First-principles data

compound & symmetry & system & theory & remark & result \\
\hline
MgSe & Pmmn & - & DFT (r2SCAN) & - & lowest ω_opt(Γ) (< 0 if imaginary) 40.67 cm^-1; orientation-averaged phonon thermal conductivity at room temperature 6.529 W m-1 K-1; directionally averaged lattice thermal conductivity at room temperature without isotope scattering 6.795 W m-1 K-1 \\
Y2O2(CO3) & Cmcm & - & r²SCAN+D4 & - & average volume per atom 12.0 Å3/atom \\
silver aluminum selenide AgAlSe2 & P-4m2, no. 115 & n-type conduction & r²SCAN+SOC & - & Seebeck coefficient at room temperature and a carrier concentration of 1e+18 cm⁻³ -266 uV/K; Seebeck coefficient at room temperature and a carrier concentration of 1e+19 cm⁻³ -102 uV/K; Seebeck coefficient at room temperature and a carrier concentration of 1e+20 cm⁻³ -27 uV/K \\
intermetallic MnPt4Cu4 & I4/mmm, no. 139 & - & DFT (r2SCAN) & - & optical dielectric constant (real part, 633 nm) -8.3; ε2 at 633 nm 22 \\
Sc3GeTe2 & P-3m1, no. 164 & - & DFT-PBEsol & - & (ρλ)_ab 19.86 10⁻¹⁶ Ω m²; bulk resistivity × MFP, c direction 20.57 10⁻¹⁶ Ω m²; Poisson's ratio from the Hill-averaged bulk and shear moduli 0.255; polycrystalline P-wave velocity 4.786 km/s; transverse acoustic velocity vT in polycrystalline form 2.745 km/s; ΘD (elastic) 318.6 K \\
lead aluminum niobium oxide Pb2AlNbO6 & Fm-3m, no. 225 & - & DFT-PBEsol & - & bulk modulus 186 GPa \\
half-Heusler PdYSb & F-43m, no. 216 & 121Sb Mössbauer spectrum & DFT (r2SCAN) & - & Sb isomer shift relative to InSb 1.78 mm/s; nuclear quadrupole coupling constant of antimony 0.00 mm/s \\
Cs(C2HO4)(C2H2O4)·2H2O & P-1, no. 2 & - & hybrid DFT (HSE06) & - & calculated lowest direct bandgap 4.87 eV; calculated Eg^SOC 4.87 eV \\
Pb3GeTe3S & R3m, no. 160 & temperature: 300, bands: hse06, carriers: holes, doping: 19 & r²SCAN's bands fitted to HSE06's (with spin-orbit coupling) & - & band-gap energy of the bands employed, from HSE06 with spin-orbit coupling (SOC) 0.30 eV \\
A-site-ordered perovskite Fe4Cu3LaO12 (100) & - & half a layer of Fe termination above 2 O, from the bulk band edges & hybrid DFT (HSE06) & - & surface ionization potential (IP) 7.25 eV \\
La2Hf2O7 & P21 & - & DFT (r2SCAN) & signs depend on the cell's orientation & piezoelectric stress coefficient e34 -1.93 C/m²; piezoelectric stress coefficient e36 0.16 C/m² \\
cubic CaTe(100) grown on tetragonal ZrO2(001) & - & - & r²SCAN+rVV10 with HSE06 band edges & - & band offset VBM(CaTe) − VBM(ZrO2) 3.90 eV; band offset CBM(CaTe) − CBM(ZrO2) 0.236 eV \\